Simulation summary

Within HSE06, trilead tetraoxide in Pbam is found to have a conventional cell volume (14 atoms) of 244.3 Å³. ErAlSi2 in P-3m1 was studied in HSE06, where its conventional cell volume (Z = 2) equals 153.7 Å³ and its volume per atom equals 19.22 Å³. CsTi3Bi5 in P6/mmm was studied in vdW-DF2, where its conventional cell volume equals 309.9 Å³, its number of formula units Z equals 1 and its volume per atom equals 34.43 Å³. Within r2SCAN+rVV10, Na2Hg3PbBi4 in P4/mmm is found to have a conventional cell volume (10 atoms) of 285.5 Å³. Sr2CrO3 in Immm was studied in MACE-MPA-0 (machine-learned potential), where its conventional cell volume (Z = 2) equals 188.2 Å³. Within HSE06, Ca2CuSi in Fm-3m is found to have a conventional cell volume (Z = 4) of 364.0 Å³. Within PBEsol, Cs3AgBr4 in Pm-3m is found to have a conventional cell volume (8 atoms) of 327.5 Å³. Within r2SCAN, Zr6NbBi in Amm2 is found to have a conventional cell volume of 362.6 Å³, a number of atoms in the cell of 16 and a volume per atom of 22.66 Å³.